Calculated properties

TiV₂C₂ (space group No. 166) by r²SCAN => mean linear thermal expansion coefficient at 300 K within the full quasi-harmonic approximation (r2SCAN) 5.5 10⁻⁶/K, degree of cancellation of the positive thermal expansivity contribution by negative-γ phonon modes at T = 300 K (r2SCAN meta-GGA) 0.00 %
Rb2Ba2Mg7Ga4F24 (space group Fd-3m) by r²SCAN => mean linear thermal expansion coefficient at 300 K within the full quasi-harmonic approximation (r2SCAN) 24.5 10⁻⁶/K, degree of cancellation of the positive thermal expansivity contribution by negative-γ phonon modes at T = 300 K (r2SCAN meta-GGA) 0.00 %
Re₄Os₅B (space group No. 187) by r²SCAN => mean linear thermal expansion coefficient at 300 K within the full quasi-harmonic approximation (r2SCAN) 4.8 10⁻⁶/K, degree of cancellation of the positive thermal expansivity contribution by negative-γ phonon modes at T = 300 K (r2SCAN meta-GGA) 0.00 %
Mn₆Ga₂C (space group No. 225) by r²SCAN => mean linear thermal expansion coefficient at 300 K within the full quasi-harmonic approximation (r2SCAN) 13.3 10⁻⁶/K, degree of cancellation of the positive thermal expansivity contribution by negative-γ phonon modes at T = 300 K (r2SCAN meta-GGA) 0.00 %
CoPt3O6 (space group Cmmm) by r²SCAN => mean linear thermal expansion coefficient at 300 K within the full quasi-harmonic approximation (r2SCAN) 6.3 10⁻⁶/K, degree of cancellation of the positive thermal expansivity contribution by negative-γ phonon modes at T = 300 K (r2SCAN meta-GGA) 0.00 %